Compound, Space group, Case, Method, Surface ionization potential [eV]
Ba2MgMoO6, Fm-3m, "(110) surface, ending in 2 O over Ba2MgMoO2, from the bulk band edges", HSE, 6.83